{"compound": "RbRhO2", "space_group": "R-3m", "method": "PET-MAD-S 1.6+D3(BJ) (machine-learned potential)", "lowest q = 0 optical phonon frequency ν_opt (minus sign if imaginary) [cm^-1]": 105.9, "mean phonon thermal conductivity κph at a temperature of 300 K [W m⁻¹ K⁻¹]": 27.55, "lattice thermal conductivity perpendicular to the c axis at 300 K [W m⁻¹ K⁻¹]": 34.96, "κL,c(300 K) [W m⁻¹ K⁻¹]": 12.74, "orientation-averaged phonon thermal conductivity at 300 K for isotopically pure material [W m⁻¹ K⁻¹]": 28.34}
{"compound": "AsTe2", "space_group": "C2/m", "system": "sheared by +4.5% between the [001] and [010] axes", "method": "PBEsol+D3(BJ)", "lowest q = 0 optical phonon frequency ν_opt (minus sign if imaginary) [cm^-1]": 39.44}
{"compound": "ZrZnCuIn", "space_group": "F-43m", "method": "HSE06", "lowest q = 0 optical phonon frequency ν_opt (minus sign if imaginary) [cm^-1]": 129.4}
{"compound": "TaNbGe", "space_group": "Fmmm", "system": "keeping the TaNbSi lattice", "method": "r2SCAN", "lowest q = 0 optical phonon frequency ν_opt (minus sign if imaginary) [cm^-1]": 98.70}